Within r²SCAN+U+rVV10, monoclinic WICl₃ (space group C2/c) is found to have an electron mass (along a) of 4.5 m_e and an electron mass (along b) of 5.4 m_e.
Ba2(CN2)Cl2 (space group C2/m) (at 300 K) was studied in r²SCAN+rVV10, where its frequency below which heat is carried in 100 nm grains (50%) equals 53 cm-1 and its frequency below which heat is carried in 100 nm grains (90%) equals 112 cm-1.
Within r²SCAN, orthorhombic RhPt₅In₂ (space group Pbam) is found to have a field gradient Vzz (Rh) of -2.46 ×10²¹ V/m², a field gradient's asymmetry (Rh) of 0.16, a field gradient Vzz (In) of 0.57 ×10²¹ V/m², a field gradient's asymmetry (In) of 0.30, a quadrupole coupling size (In) of 10.6 MHz and a highest NQR line (In) of 1.75 MHz.
Holes in InSiTe3 (space group C2/m) was studied in HSE06 + SOC, where its highest power factor over relaxation time (with a coefficient of at least 100 microvolt per K, 300 K) equals 8.9 ×10¹⁰ W/(m K² s).
Within MACE-MPA-0 (machine-learned potential), rhombohedral RbTlSe (space group R3m) is found to have an elastic constant C44 of 8.76 GPa, a Poisson's ratio (Hill average) of 0.276, a longitudinal speed of sound in a polycrystal of 2.149 km/s, a transverse speed of sound in a polycrystal of 1.195 km/s and an elastic Debye temperature of 116.6 K.
tetragonal Ta₃Mo (space group P4/mmm) was studied in r²SCAN, where its density of states within about 0.4 eV of the Fermi level equals 1.069 states/eV per atom.
the Si(100)/ZrSi₂ interface, with Cl segregation was studied in r²SCAN, where its interface energy equals 0.74 J/m².
triclinic Fe₂Mo₃O₁₂ (space group P-1) was studied in r²SCAN+U, where its hole mass (at 11° from the normal to the ac plane) equals 20 m_e and its hole mass (at 11° from [101]) equals 29 m_e.
The (110) surface of CaGdTl2 (space group P4/mmm) was studied in RPBE, where its adsorption energy of whole N2 in RPBE equals -0.22 eV.
the tetragonal Co₅Al₄Ge(101) surface (space group P4/mmm) (top layer CoAl, then CoAl and CoGe) was studied in r²SCAN, where its work function equals 4.02 eV.
LiF was studied in r²SCAN, where its bulk modulus equals 78 GPa. As measured, it has a bulk modulus of 67.1 GPa (NaCl structure, 298 K, adiabatic).
Within HSE06, trigonal WZr₃Se₄Te₄ (space group P3m1) is found to have a theoretical band gap of 0.00 eV.